{"formula": "La2P3N7", "sg": "C2/c", "xc": "hybrid DFT (HSE06)", "calculated VBM–CBM gap [eV]": 3.96}
{"formula": "NdTa7O19", "sg": "P-6c2", "case": "at 300 K", "xc": "DFT (r2SCAN)", "median speed of the phonons responsible for heat conduction along the easiest heat-flow direction [km/s]": 2.9}
{"formula": "La6In5Sn", "sg": "Cmmm", "xc": "DFT (r2SCAN)", "G-modulus [GPa]": 14.0, "Young's modulus [GPa]": 38.4, "ν": 0.37, "ρ [g/cm³]": 6.83, "bulk modulus B [GPa]": 50.9, "universal elastic anisotropy index": 9.8}
{"formula": "Ti3Ru4Ge", "sg": "Pmmm", "case": "ruthenium-99 Mössbauer spectra", "xc": "DFT (r2SCAN)", "site-averaged isomer shift δ_IS (rel. to Ru metal) [mm/s]": -0.18}
{"formula": "α-Dy2S3", "case": "at 600 K", "xc": "DFT (r2SCAN)", "lattice thermal conductivity along the a axis [W m⁻¹ K⁻¹]": 1.1, "lattice contribution to the b-axis thermal conductivity [W m⁻¹ K⁻¹]": 1.9, "lattice thermal conductivity κ_l in the c direction [W m⁻¹ K⁻¹]": 0.97}
{"formula": "ordered YMg0.25Zn0.75", "sg": "Pmmm", "xc": "DFT (r2SCAN)", "bulk modulus [GPa]": 58}
{"formula": "Ti17O47", "sg": "P2/m", "xc": "hybrid DFT (HSE06)", "calculated VBM–CBM gap [eV]": 0.00}
{"formula": "ScIr2Zn", "sg": "P4/mmm", "xc": "DFT (r2SCAN)", "resistivity–mean free path product along the worst axis [×10⁻¹⁶ Ω m²]": 13.6}